Simulation summary

## PbFCl-type bismuth oxybromide
HSE06+D3 results
unit cell volume (Z = 2): 129.0 Å³
volume per atom: 21.51 Å³

## trigonal InGaAlP3 (space group #156)
GFN1-xTB (tight binding) results
unit cell volume (6 atoms): 139.3 Å³
volume per atom: 23.21 Å³

## Ga5NAs4 (space group R3m)
PET-OMat-S (machine-learned potential) results
unit cell volume (hexagonal axes, 30 atoms): 639.8 Å³

## monoclinic W3Ru2Si10 (space group #12)
PET-OMat-S (machine-learned potential) results
unit cell volume (Z = 2): 406.6 Å³

## HfTa3O8 (space group Pmmm)
DFT (PBEsol) results
unit cell volume: 142.7 Å³
number of formula units Z: 1

## tetragonal BaMg2AgAl (space group #107)
hybrid DFT (HSE06) results
unit cell volume (10 atoms): 273.7 Å³

## Zn6WTeN8 (space group Pm)
SevenNet-l3i5 (machine-learned potential) results
unit cell volume: 205.2 Å³
number of atoms in the cell: 16

## trigonal Ru3P2 (space group #164)
DFT (r2SCAN) results
unit cell volume (5 atoms): 68.79 Å³

## monoclinic LaCu2O4 (space group #15)
DFT (r2SCAN) results
unit cell volume (28 atoms): 336.6 Å³

## cubic scandium phosphide (ScP) (space group #225)
PET-OMat-S (machine-learned potential) results
unit cell volume: 150.6 Å³
number of atoms in the cell: 8

## tetragonal Gd3TiO6 (space group #119)
r2SCAN+U results
unit cell volume (40 atoms): 552.4 Å³

## orthorhombic CdIn2SiAs2P2 (space group #42)
DFT (PBEsol) results
unit cell volume (32 atoms): 781.6 Å³

## MgGeP2 (space group I-42d)
MACE-MPA-0 (machine-learned potential) results
unit cell volume (16 atoms): 357.1 Å³
volume per atom: 22.32 Å³

## monoclinic Li4Zn2SiGeS8 (space group #5)
DFT (PBEsol) results
unit cell volume: 619.4 Å³
number of atoms in the cell: 32

## ScMnNi2P2 (space group Pmn21)
SevenNet-0 (machine-learned potential) results
unit cell volume: 153.2 Å³
number of formula units Z: 2

## orthorhombic Ni4PdAg3 (space group #69)
EAM (force field) results
unit cell volume (Z = 4): 453.6 Å³